Computed values

DFT-r2SCAN gives tetragonal PdCuIn4 in I422, No. 97 a convex hull distance ΔE_hull of 54 meV per atom, a cohesive energy of 3.16 eV/atom, a D(EF) of 0.38 per eV per atom, a γ_bare of 5.34 mJ/(mol K²) and a calculated density of 8.75 g/cc. DFT-r2SCAN gives orthorhombic Sc3Ir in Cmcm, No. 63 a convex hull distance ΔE_hull of 73 meV per atom, a cohesive energy of 5.43 eV/atom, a D(EF) of 0.96 per eV per atom, a γ_bare of 9.08 mJ/(mol K²), a calculated density of 6.37 g/cc and a formation enthalpy with spin-orbit coupling of -0.622 eV/atom. DFT-r2SCAN gives monoclinic La3Rh7Sb4 in C2/m, No. 12 a convex hull distance ΔE_hull of 27 meV per atom, a cohesive energy of 5.11 eV/atom, a D(EF) of 0.53 per eV per atom, a γ_bare of 17.4 mJ/(mol K²), a calculated density of 9.49 g/cc and a formation enthalpy with spin-orbit coupling of -0.818 eV/atom. DFT-r2SCAN gives UPd5Al2 in I4/mmm a convex hull distance ΔE_hull of 2 meV per atom, a cohesive energy of 4.94 eV/atom, a D(EF) of 0.62 per eV per atom, a γ_bare of 11.76 mJ/(mol K²), a calculated density of 10.62 g/cc and a formation enthalpy with spin-orbit coupling of -0.795 eV/atom. r2SCAN+rVV10 predicts that orthorhombic Cs3CdBr6 in Cmc2_1, No. 36 has a convex hull distance ΔE_hull of 95 meV per atom, a cohesive energy of 2.75 eV/atom, a D(EF) of 0.05 per eV per atom, a γ_bare of 1.1 mJ/(mol K²) and a calculated density of 3.77 g/cc. DFT-r2SCAN predicts that tetragonal La2RuPt in P4/mmm, No. 123 has a convex hull distance ΔE_hull of 109 meV per atom, a cohesive energy of 5.61 eV/atom, a D(EF) of 0.27 per eV per atom, a γ_bare of 2.56 mJ/(mol K²), a calculated density of 10.19 g/cc and a formation enthalpy with spin-orbit coupling of -0.624 eV/atom. DFT-r2SCAN gives tetragonal ScZrP2 in P4/mmm, No. 123 a convex hull distance ΔE_hull of 7 meV per atom, a cohesive energy of 5.75 eV/atom, a D(EF) of 0.33 per eV per atom, a γ_bare of 3.16 mJ/(mol K²) and a calculated density of 4.43 g/cc. DFT-r2SCAN predicts that Zr3PdAl3Ge2 in P-62m has a convex hull distance ΔE_hull of 70 meV per atom, a cohesive energy of 5.14 eV/atom, a D(EF) of 0.56 per eV per atom, a γ_bare of 11.88 mJ/(mol K²) and a calculated density of 6.40 g/cc. DFT-r2SCAN predicts that tetragonal V4MoMn in P4/mmm, No. 123 has a convex hull distance ΔE_hull of 28 meV per atom, a cohesive energy of 4.69 eV/atom, a D(EF) of 0.91 per eV per atom, a γ_bare of 12.84 mJ/(mol K²) and a calculated density of 7.32 g/cc. r2SCAN+rVV10 gives orthorhombic Ca2ZnSb in Amm2, No. 38 a convex hull distance ΔE_hull of 114 meV per atom, a cohesive energy of 3.01 eV/atom, a D(EF) of 0.24 per eV per atom, a γ_bare of 2.32 mJ/(mol K²), a calculated density of 4.04 g/cc and a formation enthalpy with spin-orbit coupling of -0.778 eV/atom. DFT-r2SCAN predicts that hexagonal YAu5 in P-62m, No. 189 has a convex hull distance ΔE_hull of 71 meV per atom, a cohesive energy of 3.99 eV/atom, a D(EF) of 0.46 per eV per atom, a γ_bare of 6.60 mJ/(mol K²), a calculated density of 15.58 g/cc and a formation enthalpy with spin-orbit coupling of -0.448 eV/atom. DFT-r2SCAN gives tetragonal CaY2Zn in P4/mmm, No. 123 a convex hull distance ΔE_hull of 72 meV per atom, a cohesive energy of 3.08 eV/atom, a D(EF) of 0.53 per eV per atom, a γ_bare of 4.96 mJ/(mol K²) and a calculated density of 3.88 g/cc. DFT-r2SCAN gives rhombohedral PbHgO3 in R-3, No. 148 a convex hull distance ΔE_hull of 37 meV per atom, a cohesive energy of 3.06 eV/atom, a D(EF) of 0.05 per eV per atom, a γ_bare of 0.65 mJ/(mol K²), a calculated density of 10.43 g/cc and a formation enthalpy with spin-orbit coupling of -0.648 eV/atom. DFT-r2SCAN predicts that monoclinic Ag5SF2 in Cm, No. 8 has a convex hull distance ΔE_hull of 62 meV per atom, a cohesive energy of 2.99 eV/atom, a D(EF) of 0.14 per eV per atom, a γ_bare of 2.72 mJ/(mol K²) and a calculated density of 7.71 g/cc. DFT-r2SCAN predicts that tetragonal Mn3Pd12Au in P4/mmm, No. 123 has a convex hull distance ΔE_hull of 5 meV per atom, a cohesive energy of 4.19 eV/atom, a D(EF) of 0.87 per eV per atom, a γ_bare of 32.6 mJ/(mol K²), a calculated density of 11.31 g/cc and a formation enthalpy with spin-orbit coupling of -0.292 eV/atom. DFT-r2SCAN predicts that monoclinic WRuPt4 in C2/m, No. 12 has a convex hull distance ΔE_hull of 39 meV per atom, a cohesive energy of 6.36 eV/atom, a D(EF) of 0.84 per eV per atom, a γ_bare of 11.94 mJ/(mol K²), a calculated density of 19.77 g/cc and a binding energy per atom relative to free atoms (SOC included) of 5.91 eV/atom.